compound  space group  system  theory  remark  result
CaAu3Zn2  Cmcm  -  r²SCAN  -  Ca-3d N(EF) per eV per Ca atom 0.34; Au-5d N(EF) per eV per Au atom 0.050; Zn-3d N(EF) per eV per Zn atom 0.007
CsSnSb  #186  -  optPBE-vdW  -  B0 20 GPa
AgBi2Se3F  #11  -  r²SCAN  -  shear elastic modulus 15.6 GPa; Young's modulus E 43.0 GPa; Poisson ratio 0.38; D_calc 7.51 g/cc; bulk modulus (K) 58.2 GPa; A^U 0.44
K2AsOF5  #107  -  r²SCAN  -  ab-plane effective electron mass 0.86 m₀; electron effective mass along [001] 0.79 m₀
Cu2C2N2TeSe  #156  -  MGGAC  -  theoretical smallest direct gap 1.665 eV
Ge7Si3  R3m  +0.8% biaxial strain in the (11-20) plane  MACE-MPA-0 (machine-learned potential)  -  min. optical phonon freq. at Γ (imag. as negative) 52.26 1/cm
La3Mn2Ga9  #71  -  r²SCAN  -  electronic DOS at the Fermi energy 0.28 per eV per atom
HgIn4P4S  R3m  S vacancy  DD-RSH-CAM  -  transition level ε(+2/0) measured from the VBM 0.62 eV; transition level ε(+2/0) measured down from the CBM 0.61 eV
scheelite-type NaTcO4  I41/a  at 300 K  r²SCAN  -  lattice contribution to the thermal conductivity along a within one grain of size 100 nm 0.88 W/(m K); b-axis κph within one 100 nm crystallite 0.88 W/(m K); c-axis κph within one 100 nm crystallite 0.78 W/(m K)
Y3Mg3PdCu2  P-62m  -  r²SCAN  -  high-energy cut-off of the phonon spectrum 35 meV
Ba2Ag3ZnGa4  #115  -  r²SCAN  metallic, and in good metals electrons carry most of the heat  B/G ratio 2.91; vl 3.42 km/s; vt 1.66 km/s; Debye velocity 1.87 km/s; θ_Debye 195 K; κL,min 0.46 W/(m K)
InSb(111)A/WS2(0001) interface  -  -  r2SCAN+rVV10 with HSE06 band edges  -  valence-band edge of the film above that of the substrate 1.04 eV; conduction-band edge of the film above that of the substrate -0.374 eV
Ta3Mo  Immm  -  r2SCAN, from the Fermi surface  -  direction-averaged plasma frequency 6.44 eV
orthorhombic lithium vanadyl phosphate  -  -  r2SCAN+U  -  B/G ratio 1.73; vl 7.62 km/s; vt 4.36 km/s; Debye velocity 4.84 km/s; θ_Debye 659 K; κL,min 1.9 W/(m K)
TiNi4  R-3m  -  r2SCAN+rVV10  -  total magnetic moment per atom 0.42 μB per atom
Ti6Si2BC  #12  -  r²SCAN  -  average nearest-neighbor distance at the 2-coordinate Ti site 2.156 Å